Calculated properties

r²SCAN predicts that Y3CS2 (space group C2/m) has a single-crystal elastic constant C46 of 19.4 GPa.
r²SCAN predicts that HfVGe (space group I4/mmm) has a slope of ln(magnetic moment) vs. ln(volume) of 4.78 and a hydrostatic bulk modulus of 140 GPa.
PET-OMAD-S (machine-learned potential) gives nickel monoboride (NiB) (space group Pnma) a Voigt–Reuss–Hill shear modulus of 110.8 GPa, a Hill Young's modulus EH of 292.5 GPa, a ΔE (vs. Cmcm phase) of -7.18 meV/atom, a Poisson's ratio (Voigt–Reuss–Hill average) of 0.320, a polycrystalline longitudinal sound velocity of 7.549 km s⁻¹ and a polycrystalline shear wave velocity of 3.883 km s⁻¹.
r²SCAN gives La2Au2As3 (space group C2/m) a single-crystal elastic constant C11 of 109 GPa, a single-crystal elastic constant C12 of 35.4 GPa, a single-crystal elastic constant C13 of 57.6 GPa, a single-crystal elastic constant C22 of 149 GPa, a single-crystal elastic constant C23 of 67.1 GPa and a single-crystal elastic constant C33 of 124 GPa.
r²SCAN+U and HSE06 predicts that V2O2F3 (space group P-1) has a high-frequency dielectric constant of 4.30, an ionic dielectric constant of 9.14, an index of refraction (n) of 2.07, a double refraction of 0.377, a below-gap reflectance of 0.122 and an αe of 9.45 Å³ per formula unit.
r²SCAN gives BeSn3O7 (space group P63) a calculated VBM–CBM gap of 2.6 eV.
r²SCAN+rVV10 gives the (001) surface of BiTeSe (space group C2/m) (ending in BiTe over Se) an E_surf of 0.3 J/m2.
DD-RSH-CAM gives interstitial O (O(i)) in α-quartz germanium(IV) oxide (remark: further charges may be stable) a (+3/+2) level relative to the valence band maximum of 0.87 eV, a (+3/+2) level's depth below the conduction band minimum of 7.05 eV, a (+2/0) level relative to the valence band maximum of 3.53 eV, a (+2/0) level's depth below the conduction band minimum of 4.40 eV, a (0/-1) level relative to the valence band maximum of 5.54 eV and a (0/-1) level's depth below the conduction band minimum of 2.39 eV.
revTPSS gives TaRuFe2 (space group P4/mmm) a cell volume per atom of 13 Å³/atom.
r²SCAN+rVV10 predicts that FrRbVS3 (space group C2/m) has a dNN(V–S) of 2.14 Å, a dNN(Rb–S) of 3.31 Å and a dNN(Fr–S) of 3.51 Å.
r²SCAN predicts that LaAgAl (space group P-62m) has a lightness in the CIE L*a*b* color space of 81, a CIELAB a* of -1, a color parameter b* of 3 and a chroma (C*ab) of 3.
r²SCAN gives Ta5Mo3 (space group P2/m) a modulus of rigidity of 73.8 GPa, a Young's modulus E of 200 GPa, a Poisson's ratio of 0.35, a density ρ of 14.6 g/cm³, a hydrostatic bulk modulus of 228 GPa and a universal anisotropy index A^U of 0.66.
r²SCAN+U+rVV10 predicts that CsTl2TiI6 (space group P1) has a dNN(Ti–I) of 2.79 Å, a dNN(Tl–I) of 3.29 Å and a dNN(Cs–I) of 3.71 Å.
r²SCAN predicts that an Y atom occupying a La lattice site adjacent to a Sr atom occupying a La lattice site (Y(La)–Sr(La)) in hexagonal lanthanum sesquioxide has a binding energy (Sr(La)[-1] + Y(La)[0] → (Sr(La)–Y(La))[-1], energy released on pairing) of 0.00 eV.
r²SCAN predicts that Sr2UCu2S5 (space group C2/m) (+2% uniaxial strain along [001]) has a largest local spin magnetic moment μ_spin of 2.088 Bohr magnetons.
r²SCAN predicts that La3GaO (space group P4/mmm) has a single-crystal elastic constant C11 of 79.8 GPa, a single-crystal elastic constant C12 of 55.8 GPa, a single-crystal elastic constant C13 of 49.0 GPa, a single-crystal elastic constant C33 of 59.1 GPa, a single-crystal elastic constant C44 of 40.1 GPa and a single-crystal elastic constant C66 of 21.2 GPa.